crystal & space group & functional & remark & result \\
\hline
HfMoN$_{2}$ (hafnium molybdenum nitride) & P$\bar{6}$m2 & DFT-PBE & - & volume of the unit cell 43.62 Å³; number of atoms in the cell 4 \\
SrZnF$_{5}$ (strontium zinc fluoride) & C2/c & hybrid DFT (HSE06) & - & unit-cell volume 451.1 Å³; number of formula units Z 4; volume per atom 16.11 Å³ \\
intermetallic NbCr$_{7}$ & I4/mmm & hybrid DFT (HSE06) & - & unit cell volume (16 atoms) 191.3 Å³; volume per atom 11.96 Å³ \\
Ta$_{2}$GeC & P6$_{3}$/mmc & DFT (r2SCAN) & - & cell volume V 113.1 Å³; number of atoms in the cell 8; volume per atom 14.14 Å³ \\
Sc$_{6}$GeTe$_{2}$S$_{3}$ & C2 & DFT-PBEsol & - & cell volume V (Z = 2) 481.8 Å³ \\
NaNd2Co2Si2 & I4/mmm & r²SCAN+rVV10 & - & conventional cell volume (14 atoms) 303.9 Å³ \\
Li$_{2}$CaI$_{4}$ (lithium calcium iodide) & C2/m & PET-OMat-S (machine-learned potential) & - & unit cell volume 530.8 Å³; number of atoms in the cell 14; volume per atom 37.91 Å³ \\
theta-aluminium oxide & - & DFT-PBEsol & - & cell volume V (20 atoms) 188.6 Å³ \\
MgIn$_{2}$GeN$_{4}$ & Pmm2 & PET-OMAD-S (machine-learned potential) & - & unit cell volume 106.3 Å³; number of formula units Z 1 \\
intermetallic V$_{3}$Ag$_{2}$ & I4/mmm & vdW-DF3-opt1 & - & volume of the conventional unit cell (10 atoms) 146.3 Å³; volume per atom 14.63 Å³ \\
MoAu$_{3}$P$_{2}$ (molybdenum gold phosphide) & P2$_{1}$ & r²SCAN+rVV10 & - & volume of the unit cell (72 atoms) 1172 Å³ \\
intermetallic Co$_{3}$Fe$_{2}$Pt & Pmm2 & EAM (force field) & - & unit-cell volume 70.04 Å³; number of formula units Z 1 \\
GeS & Cmcm & rVV10 & - & unit cell volume 171.9 Å³; number of atoms in the cell 8 \\
Te$_{8}$S & C2 & DFT-PBEsol & - & unit-cell volume (18 atoms) 552.4 Å³; volume per atom 30.69 Å³ \\
PtTe2 & P-3m1 & rev-vdW-DF2 & - & unit cell volume (3 atoms) 75.23 Å³ \\
intermetallic Mn$_{3}$Pt & Pm$\bar{3}$m & hybrid DFT (HSE06) & doubtful & volume of the unit cell 64.97 Å³; number of atoms in the cell 4 \\